First-principles data

In the lab, TiRh (phase not stated) shows a formation enthalpy of -143 kJ/mol, or -0.741 eV/atom (calorimetry at 1400 K, high-temperature mixing calorimetry). At the vdW-DF2 level, tetragonal TiRh shows a formation energy of -0.73 eV atom⁻¹. According to PBE, nickel phosphorus trisulfide (NiPS₃) [C2/m] has a formation energy of -0.25 eV atom⁻¹.